Formula; Space group; Case; Functional; Remark; Result
BiZnO2F; P4mm; electrons; r2SCAN with spin–orbit coupling; -; "highest power factor over relaxation time (300 K) 2.7 ×10¹⁰ W/(m K² s); highest power factor over relaxation time (600 K) 7.4 ×10¹⁰ W/(m K² s); highest power factor over relaxation time (900 K) 13 ×10¹⁰ W/(m K² s)"
CaY2Te4; P2/m; holes; HSE06 with spin–orbit coupling; -; "highest power factor over relaxation time (300 K) 4.1 ×10¹⁰ W/(m K² s); highest power factor over relaxation time (600 K) 13 ×10¹⁰ W/(m K² s); highest power factor over relaxation time (900 K) 23 ×10¹⁰ W/(m K² s)"
As2SeS2; R-3m; electrons; r2SCAN with spin–orbit coupling; The undoped crystal's own electrons and holes change the coefficient by 10 μV/K or more up to 10¹⁹ per cm³ at 900 K, and the second set's often at heavier doping and lower temperature too. Those values hang on the gap, and on giving electrons and holes the same relaxation time. r2SCAN usually makes a gap too narrow. HSE06 gives these bands a gap of 1.16 eV; "highest power factor over relaxation time (300 K) 19 ×10¹⁰ W/(m K² s); highest power factor over relaxation time (600 K) 61 ×10¹⁰ W/(m K² s); highest power factor over relaxation time (900 K) 110 ×10¹⁰ W/(m K² s)"
TlCuHfSe3; Cmcm; holes; r2SCAN with spin–orbit coupling; The undoped crystal's own electrons and holes change the coefficient by 10 μV/K or more up to 10¹⁸ per cm³ at 600 K and up to 10¹⁹ at 900 K, and the second set's often at heavier doping and lower temperature too. Those values hang on the gap, and on giving electrons and holes the same relaxation time. r2SCAN usually makes a gap too narrow. HSE06 gives these bands a gap of 1.19 eV; "highest power factor over relaxation time (300 K) 7.8 ×10¹⁰ W/(m K² s); highest power factor over relaxation time (600 K) 15 ×10¹⁰ W/(m K² s); highest power factor over relaxation time (900 K) 21 ×10¹⁰ W/(m K² s)"
Ta3Sb(PO4)6; R3; holes; HSE06 with spin–orbit coupling; The holes are so heavy that they may hop rather than move in bands, which the calculation assumes; "highest power factor over relaxation time (300 K) 3.1 ×10¹⁰ W/(m K² s); highest power factor over relaxation time (600 K) 1.8 ×10¹⁰ W/(m K² s); highest power factor over relaxation time (900 K) 1.3 ×10¹⁰ W/(m K² s)"
CaLu2O4; Cmcm; electrons; r2SCAN with spin–orbit coupling; -; "highest power factor over relaxation time (300 K) 4.3 ×10¹⁰ W/(m K² s); highest power factor over relaxation time (600 K) 12 ×10¹⁰ W/(m K² s); highest power factor over relaxation time (900 K) 21 ×10¹⁰ W/(m K² s)"
WSeS; P-6m2; holes; r2SCAN with spin–orbit coupling; The undoped crystal's own electrons and holes change the coefficient by 10 μV/K or more up to 10¹⁸ per cm³ at 600 K and up to 10¹⁹ at 900 K, and the second set's often at heavier doping and lower temperature too. Those values hang on the gap, and on giving electrons and holes the same relaxation time. r2SCAN usually makes a gap too narrow. HSE06 gives these bands a gap of 0.98 eV; "highest power factor over relaxation time (300 K) 5.5 ×10¹⁰ W/(m K² s); highest power factor over relaxation time (600 K) 14 ×10¹⁰ W/(m K² s); highest power factor over relaxation time (900 K) 22 ×10¹⁰ W/(m K² s)"
Cu2HgSiTe2S2; C2; electrons; r2SCAN with spin–orbit coupling; The undoped crystal's own electrons and holes change the coefficient by 10 μV/K or more up to 10¹⁸ per cm³ at 600 K and up to 10¹⁹ at 900 K, and the second set's often at heavier doping and lower temperature too. Those values hang on the gap, and on giving electrons and holes the same relaxation time. r2SCAN usually makes a gap too narrow. HSE06 gives these bands a gap of 0.96 eV; "highest power factor over relaxation time (300 K) 4.8 ×10¹⁰ W/(m K² s); highest power factor over relaxation time (600 K) 16 ×10¹⁰ W/(m K² s); highest power factor over relaxation time (900 K) 31 ×10¹⁰ W/(m K² s)"
NaMgAs; P4/nmm; electrons; r2SCAN with spin–orbit coupling; -; "highest power factor over relaxation time (with a coefficient of at least 100 microvolt per K, 300 K) 1.7 ×10¹⁰ W/(m K² s); highest power factor over relaxation time (with a coefficient of at least 100 microvolt per K, 600 K) 5.3 ×10¹⁰ W/(m K² s)"
Y2ZnS4; Fd-3m; electrons; HSE06 with spin–orbit coupling; -; "highest power factor over relaxation time (300 K) 2.1 ×10¹⁰ W/(m K² s); highest power factor over relaxation time (600 K) 5.8 ×10¹⁰ W/(m K² s); highest power factor over relaxation time (900 K) 10 ×10¹⁰ W/(m K² s)"
AuBr; P42/ncm; electrons; r2SCAN with spin–orbit coupling; -; "highest power factor over relaxation time (300 K) 21 ×10¹⁰ W/(m K² s); highest power factor over relaxation time (600 K) 46 ×10¹⁰ W/(m K² s)"
Ba3Si6O12N2; P-3; electrons; r2SCAN with spin–orbit coupling; -; "highest power factor over relaxation time (300 K) 2.9 ×10¹⁰ W/(m K² s); highest power factor over relaxation time (600 K) 7.8 ×10¹⁰ W/(m K² s); highest power factor over relaxation time (900 K) 13 ×10¹⁰ W/(m K² s)"
Pb3GeO5; P21; electrons; r2SCAN with spin–orbit coupling; -; "highest power factor over relaxation time (300 K) 4.9 ×10¹⁰ W/(m K² s); highest power factor over relaxation time (600 K) 14 ×10¹⁰ W/(m K² s); highest power factor over relaxation time (900 K) 23 ×10¹⁰ W/(m K² s)"
InGa3N4; Cm; holes; r2SCAN with spin–orbit coupling; -; highest power factor over relaxation time (with a coefficient of at least 100 microvolt per K, 300 K) 8.0 ×10¹⁰ W/(m K² s)
Ag6Te2Se; C2/m; electrons; r2SCAN with spin–orbit coupling; The undoped crystal's own electrons and holes change the coefficient by 10 μV/K or more up to 10¹⁸ per cm³ at 300 K, up to 10¹⁹ at 600 K and up to 10¹⁹ at 900 K, and the second set's often at heavier doping and lower temperature too. Those values hang on the gap, and on giving electrons and holes the same relaxation time. r2SCAN usually makes a gap too narrow. HSE06 gives these bands a gap of 0.07 eV; "highest power factor over relaxation time (300 K) 6.2 ×10¹⁰ W/(m K² s); highest power factor over relaxation time (600 K) 24 ×10¹⁰ W/(m K² s); highest power factor over relaxation time (900 K) 48 ×10¹⁰ W/(m K² s)"
RbLaS2; R-3m; electrons; HSE06 with spin–orbit coupling; -; "highest power factor over relaxation time (300 K) 12 ×10¹⁰ W/(m K² s); highest power factor over relaxation time (600 K) 33 ×10¹⁰ W/(m K² s); highest power factor over relaxation time (900 K) 56 ×10¹⁰ W/(m K² s)"
Cu2BeGeTe4; I-4; electrons; r2SCAN with spin–orbit coupling; The undoped crystal's own electrons and holes change the coefficient by 10 μV/K or more up to 10¹⁹ per cm³ at 300 K, up to 10¹⁹ at 600 K and up to 10²⁰ at 900 K, and the second set's often at heavier doping and lower temperature too. Those values hang on the gap, and on giving electrons and holes the same relaxation time. r2SCAN usually makes a gap too narrow. HSE06 gives these bands a gap of 0.52 eV; "highest power factor over relaxation time (with a coefficient of at least 100 microvolt per K, 300 K) 3.9 ×10¹⁰ W/(m K² s); highest power factor over relaxation time (with a coefficient of at least 100 microvolt per K, 600 K) 15 ×10¹⁰ W/(m K² s)"
alpha-BaHf(PO4)2; -; electrons; HSE06 with spin–orbit coupling; -; "highest power factor over relaxation time (300 K) 9.5 ×10¹⁰ W/(m K² s); highest power factor over relaxation time (600 K) 20 ×10¹⁰ W/(m K² s); highest power factor over relaxation time (900 K) 25 ×10¹⁰ W/(m K² s)"
MgZnS2; Pmn2_1; holes; HSE06 with spin–orbit coupling; -; highest power factor over relaxation time (with a coefficient of at least 100 microvolt per K, 300 K) 11 ×10¹⁰ W/(m K² s)
Sr4HfTi3O12; Cmmm; electrons; HSE06 with spin–orbit coupling; -; highest power factor over relaxation time (with a coefficient of at least 100 microvolt per K, 600 K) 15 ×10¹⁰ W/(m K² s)
Y2ScIn3Se6; C2/m; holes; HSE06 with spin–orbit coupling; -; "highest power factor over relaxation time (300 K) 2.3 ×10¹⁰ W/(m K² s); highest power factor over relaxation time (600 K) 6.2 ×10¹⁰ W/(m K² s); highest power factor over relaxation time (900 K) 11 ×10¹⁰ W/(m K² s)"
3R-CuRhO2; -; holes; r2SCAN with spin–orbit coupling; The undoped crystal's own electrons and holes change the coefficient by 10 μV/K or more up to 10¹⁹ per cm³ at 900 K, and the second set's often at heavier doping and lower temperature too. Those values, of which some even have their sign reversed, hang on the gap, and on giving electrons and holes the same relaxation time. r2SCAN usually makes a gap too narrow. HSE06 gives these bands a gap of 2.26 eV; "highest power factor over relaxation time (300 K) 26 ×10¹⁰ W/(m K² s); highest power factor over relaxation time (600 K) 51 ×10¹⁰ W/(m K² s); highest power factor over relaxation time (900 K) 66 ×10¹⁰ W/(m K² s)"
CaSnO3; Imma; holes; r2SCAN with spin–orbit coupling; -; "highest power factor over relaxation time (300 K) 18 ×10¹⁰ W/(m K² s); highest power factor over relaxation time (600 K) 36 ×10¹⁰ W/(m K² s); highest power factor over relaxation time (900 K) 42 ×10¹⁰ W/(m K² s)"
rhombohedral perovskite LaAlO3; -; holes; r2SCAN with spin–orbit coupling; -; "highest power factor over relaxation time (300 K) 38 ×10¹⁰ W/(m K² s); highest power factor over relaxation time (600 K) 69 ×10¹⁰ W/(m K² s); highest power factor over relaxation time (900 K) 85 ×10¹⁰ W/(m K² s)"